Calculated properties

Crystal  Symmetry  System  Method  Remark  Result
Ag1 Cl6 Sc1 Zn1  P-31c, No. 163  -  DFT-HSE06  -  calculated direct band gap 4.45 eV; calculated energy gap including spin-orbit interaction 4.40 eV
C26H36Cd2N2S6  P-1  -  r2SCAN+rVV10  -  modulus of elasticity in shear 5.1 GPa; E-modulus 13.4 GPa; Poisson ratio (ν) 0.31; density 1.66 g/cm^3; bulk modulus −V(∂P/∂V) 11.2 GPa; Ranganathan–Ostoja-Starzewski anisotropy index 4.8
CaAc$_{2}$PtO$_{6}$  P2$_{1}$/c  -  DFT-r2SCAN  -  Ca-site V$_{zz}$ 0.30 ×10²¹ V/m²; asymmetry parameter η of the Ca EFG tensor 0.87; absolute value of eQV_zz/h at the calcium nucleus 0.293 MHz; highest zero-field quadrupole resonance frequency of the Ca nuclei 0.058 MHz; Ac-site V$_{zz}$ -24.3 ×10²¹ V/m²; asymmetry parameter η of the Ac EFG tensor 0.26
Ag$_{2}$CoV$_{2}$S$_{6}$  C2/m  -  DFT-r2SCAN  -  net spin moment 0.3 μB per atom
AgAlSnTe$_{4}$  I-4  holes  r2SCAN with spin–orbit coupling  The undoped crystal's own electrons and holes change the coefficient by 10 μV/K or more up to 10¹⁹ per cm³ at 900 K, and the second set's often at heavier doping and lower temperature too. Those values hang on the gap, and on giving electrons and holes the same relaxation time. r2SCAN usually makes a gap too narrow. HSE06 gives these bands a gap of 0.96 eV  S (600 K, doping 1e+18 cm⁻³) 493 μV/K; S (600 K, doping 1e+19 cm⁻³) 316 μV/K; S (600 K, doping 1e+20 cm⁻³) 181 μV/K; S (600 K, doping 1e+21 cm⁻³) 93 μV/K
Hf$_{2}$NbRh$_{6}$Zn$_{3}$  Immm  -2.25% axial strain along [010] at fixed cross-section  DFT-r2SCAN  -  density of states within about 0.4 eV of the Fermi energy 0.401 states/eV per atom; elastic strain energy 6.223 meV/atom; σ$_{uniaxial}$ (tensile > 0) -6.251 GPa
BaLu$_{2}$F$_{8}$  C2/m  -  DFT-HSE06  -  calculated direct band gap 9.60 eV; calculated energy gap including spin-orbit interaction 9.41 eV; calculated lowest direct energy gap with spin–orbit effects 9.57 eV
petedunnite (CaZnSi2O6)  C2/c  Li on Ca's site  r2SCAN with HSE06 band edges  further charges may be stable  acceptor level (0/-) above E$_{v}$ 1.28 eV; acceptor level (0/-) below E$_{c}$ 4.90 eV
Zr$_{2}$SnSb$_{2}$  P4/mbm  -  DFT-r2SCAN  -  d$_{NN}$(Zr–Sb) 2.98 angstrom; d$_{NN}$(Zr–Sn) 2.99 angstrom
LaPdGa$_{3}$Ge  I4mm  -  DFT-r2SCAN  -  number of 4s electrons per gallium atom in filled states 1.1; centre of gravity of the occupied Ga 4s states with respect to the Fermi energy -6.21 eV; number of 4p electrons per gallium atom in filled states 1.9; centre of gravity of the occupied Ga 4p states with respect to the Fermi energy -3.36 eV; number of 4s electrons per germanium atom in filled states 1.3; centre of gravity of the occupied Ge 4s states with respect to the Fermi energy -8.40 eV
CdZn2S3  Cc  interstitial H  r2SCAN with HSE06 band edges  -  transition level (+/-) above E$_{v}$ 2.03 eV; transition level (+/-) below E$_{c}$ 0.79 eV
SrSc$_{2}$S$_{3}$O  Cmc2$_{1}$  -  DFT-PBEsol  -  effective mass of electrons 0.57 m0